We ran PBE0+SOC on BaCsF3 (R3c) (in the FrBaF3 lattice) and found that its lowest optical phonon frequency at Γ (imaginary shown as negative) is 44.13 cm⁻¹. When TiSnS4 (P2/m) is calculated with r²SCAN+rVV10, the threshold photon energy ħω_ib for interband absorption is 1.02 eV, the fraction of incident sunlight absorbed by an opaque specimen is 66 %, the daylight transmittance of a 10 nm film is 43 %, the spectral width of the indefinite-permittivity range is 0.00 eV and the average imaginary part of the interband relative permittivity (800–2500 nm) is 3.6. When Sn3HfO8 (P2) is calculated with DD-RSH-CAM with spin-orbit coupling, the calculated bandgap is 5.4 eV. When electrons as charge carriers in alpha-lithium orthoborate is calculated with r²SCAN + spin-orbit coupling, the thermopower at 300 K for a doping level of 1e+18 cm⁻³ is -452 uV/K, the thermopower at 300 K for a doping level of 1e+19 cm⁻³ is -258 uV/K and the thermopower at 300 K for a doping level of 1e+20 cm⁻³ is -95 uV/K. We ran r2SCAN meta-GGA on LaZr2Zn (P4mm) and found that its magnitude of the Zn quadrupole coupling constant is 5.65 MHz and its highest ν_NQR(Zn) is 1.70 MHz. We ran r²SCAN with HSE06 band edges on N on O's site in LuBiO3 (C2/c) (site 8f at 0.08 0.17 0.08) and found that its unpaired electron count at charge +1 is 0.00, its unpaired electron count at charge 0 is 1 and its unpaired electron count at charge -1 is 0.00. When AlGaIn2Te4 (C2) is calculated with r²SCAN + spin-orbit coupling (remark: The undoped crystal's own electrons and holes change the coefficient by 10 μV/K or more up to 10¹⁹ per cm³ at 600 K and up to 10²⁰ at 900 K, and the second set's often at heavier doping and lower temperature too. Those values, of which some even have their sign reversed, hang on the gap, and on giving electrons and holes the same relaxation time. r2SCAN usually makes a gap too narrow. HSE06 gives these bands a gap of 0.70 eV), the smallest eigenvalue of the σ/τ tensor at zero doping and 300 K is 0.00023 ×10¹⁸ per Ω m s, the smallest eigenvalue of the σ/τ tensor at zero doping and 600 K is 0.073 ×10¹⁸ per Ω m s and the smallest eigenvalue of the σ/τ tensor at zero doping and 900 K is 0.60 ×10¹⁸ per Ω m s. We ran DFT (PBEsol) on barium stannate (BaSnO3) (R-3c) and found that its lowest optical phonon frequency at Γ (imaginary shown as negative) is -42.90 cm⁻¹. When the Ge_Si–Pt_Si complex in silicon (Si) is calculated with HSE06 hybrid DFT (remark: another spin is within 0.1 eV), the net spin moment at charge 0 is 0 μB and the net spin moment at charge -1 is 3 μB. When Ca3P (P21/m) is calculated with r²SCAN+rVV10, the Drude plasma frequency is 1.56 eV, the rms Fermi velocity ⟨v_F²⟩^(1/2) is 3.13 ×10⁵ m/s, the interconnect figure of merit ρλ is 67.9 ×10⁻¹⁶ Ω m², the ωp,min is 1.31 eV, the maximum Drude plasma frequency is 1.77 eV and the product of bulk resistivity and mean free path (ρ0λ) along the optimal axis is 45.9 ×10⁻¹⁶ Ω m². When α-sodium ferrite (R-3m) is calculated with r²SCAN+U, the Na root mean square displacement (1D RMSD) at 298 K is 0.088 Å, the Fe root mean square displacement (1D RMSD) at 298 K is 0.065 Å and the O root mean square displacement (1D RMSD) at 298 K is 0.070 Å. We ran r2SCAN meta-GGA on calcium hexaaluminate (CaAl12O19) (P63mc) (T/K = 600) and found that its median mean free path of heat-carrying phonons is 1.0 nm, its median phonon group velocity (heat-carrying modes) is 2.5 km/s and its median lifetime of the phonons responsible for heat conduction is 0.42 ps. We ran MGGAC on strontium titanate (SrTiO3) (Amm2) and found that its calculated bandgap is 2.6 eV. When SrTiO3 (cubic perovskite) is measured, the band gap is 3.3 eV (stated as direct at zone centre). When hole carriers in Sr(OH)2·H2O (Pmc21) is calculated with r²SCAN + spin-orbit coupling, the thermopower at 300 K for a doping level of 1e+18 cm⁻³ is 686 uV/K, the thermopower at 300 K for a doping level of 1e+19 cm⁻³ is 488 uV/K, the thermopower at 300 K for a doping level of 1e+20 cm⁻³ is 292 uV/K and the thermopower at 300 K for a doping level of 1e+21 cm⁻³ is 118 uV/K. We ran HSE06 hybrid DFT on S on F's site in K5Y2Si4O13F (P21/m) and found that its charge-state transition level (+/0) referenced to the VBM is 0.45 eV, its charge-state transition level (+/0) under the CBM is 5.72 eV, its charge-state transition level (0/-) referenced to the VBM is 2.03 eV and its charge-state transition level (0/-) under the CBM is 4.15 eV. When RbPuO6Se (P1) is calculated with r2SCAN meta-GGA, the electron effective mass along a direction 2° from [100] is 22 m₀. When YbBiBr6 (R3) is calculated with HSE06 hybrid DFT, the calculated monolayer band gap is 2.28 eV. When the (10-10) surface of Ni3C (R-3c) (ending in Ni3C over Ni3C) is calculated with r2SCAN meta-GGA, the mean in-plane tensile surface stress is 1.3 N/m. When BaSiTeO6 (P312) is calculated with r2SCAN meta-GGA, the occupation n_5p per Ba atom is 5.9, the centroid of the occupied Ba 5p PDOS (E_VBM = 0) is -9.62 eV, the occupation n_3p per Si atom is 0.9, the centroid of the occupied Si 3p PDOS (E_VBM = 0) is -4.19 eV, the occupation n_5s per Te atom is 0.8 and the centroid of the occupied Te 5s PDOS (E_VBM = 0) is -9.13 eV. We ran r2SCAN meta-GGA on Zn4Cu2Rh (I4/mmm) (in the RhPt2Zn4 lattice) and found that its average nearest-neighbor distance ⟨dNN⟩ is 2.593 Å and its average Cu-site bond length (12 nearest neighbors) is 2.742 Å. We ran r2SCAN meta-GGA on U2BiN2 (I4/mmm) and found that its zz component of the Bi electric-field-gradient tensor in its principal axis system is -7.28 ×10²¹ V/m², its Bi-site field-gradient asymmetry parameter is 0.90, its magnitude of the Bi quadrupole coupling constant is 74.3 MHz, its highest ν_NQR(Bi) is 11.5 MHz, its zz component of the N electric-field-gradient tensor in its principal axis system is 0.34 ×10²¹ V/m² and its N-site field-gradient asymmetry parameter is 0.93. We ran r2SCAN meta-GGA on Ag4TeF10 (I4/m) and found that its minimum tellurium–fluorine bond distance d_min is 2.19 Å and its minimum silver–fluorine bond distance d_min is 2.30 Å. When MnHfGe (P4/nmm) is calculated with r²SCAN + spin-orbit coupling, the orbital magnetic moment of germanium with spins along c is 0.002 μB. When the (111) facet of cubic perovskite NbBaO3 (Nb-terminated, with BaO3 beneath and, on the other side, BaO3-terminated, with Nb beneath) is calculated with r2SCAN meta-GGA, the mean specific surface energy is 1.73 J m⁻² and the average isotropic surface stress (positive = tensile) is -1.6 N/m.